DFT results

β-Mo₂Bi₂O₉ / PBE0 (remark: of the electrons alone, at long wavelengths) / refraction index: 2.11 / birefringence: 0.0319
cubic aluminum antimonide (F4̄3m, No. 216), at the r2SCAN+rVV10 geometry / r2SCAN+rVV10 with independent particles and HSE06's gap, at long wavelengths / refraction index: 3.16 / birefringence: 0.000; vs experiment: refractive index = 3.18
BiVO3 (P21/c) / HSE06, on the structure from r2SCAN+U, of the electrons alone, at long wavelengths / refraction index: 2.546 / birefringence: 0.048